Simulation summary

9R-ZnS; SOGGA; unit cell volume (hexagonal axes): 342.7 Å³; number of formula units Z: 9; volume per atom: 19.04 Å³
Ge4SnSi2C in Pm; DFT (PBEsol); volume of the conventional unit cell (Z = 1): 159.8 Å³
orthorhombic BiVTi2Zr4 in Amm2, no. 38; DFT (PBEsol); volume of the conventional unit cell (Z = 2): 317.0 Å³; volume per atom: 19.81 Å³
tetragonal NbVO5 in P4/nmm, no. 129; rev-vdW-DF2; conventional cell volume: 187.5 Å³; number of atoms in the cell: 14; volume per atom: 13.40 Å³
Ag2ZnGeSe4 in I-4; PET-OMAD-S+D3(BJ) (machine-learned potential); unit-cell volume: 373.5 Å³; number of formula units Z: 2; volume per atom: 23.35 Å³
cubic Pb3Y in Pm-3m, no. 221; PET-MAD-S 1.6 (machine-learned potential); unit cell volume (Z = 1): 115.2 Å³
orthorhombic BaLiGe2 in Pnma, no. 62; r2SCAN meta-GGA; cell volume V: 411.0 Å³; number of formula units Z: 4; volume per atom: 25.69 Å³
triclinic C12H8Br2N4Ni in P-1, no. 2; r2SCAN+rVV10; volume of the unit cell: 653.9 Å³; number of atoms in the cell: 54
hexagonal Nb2Mg4S9 in P63/m, no. 176; DFT (PBEsol); unit cell volume: 605.7 Å³; number of formula units Z: 2
HfSiS4 in I41/amd; r2SCAN meta-GGA; unit cell volume: 497.8 Å³; number of formula units Z: 4; volume per atom: 20.74 Å³
rhombohedral Rh9YSr2 in R-3m, no. 166; r2SCAN meta-GGA; unit-cell volume (hexagonal axes): 643.0 Å³; number of formula units Z: 3; volume per atom: 17.86 Å³
trigonal Ga2Sb4N3P3 in P3m1, no. 156; HSEsol; cell volume (Z = 1): 234.0 Å³
Ta4VC5 in C2/m; MACE-MPA-0 (machine-learned potential); cell volume V (20 atoms): 216.3 Å³; volume per atom: 10.82 Å³
K2PdC2 in P-3m1; r2SCAN meta-GGA; cell volume V: 119.3 Å³; number of formula units Z: 1
monoclinic Na2RbB3O6 in Cc, no. 9; r2SCAN meta-GGA; conventional cell volume: 628.3 Å³; number of atoms in the cell: 48; volume per atom: 13.09 Å³
trigonal Pb2SnSSe2 in P-3m1, no. 164; MACE-MPA-0 (machine-learned potential); unit-cell volume: 170.4 Å³; number of formula units Z: 1; volume per atom: 28.40 Å³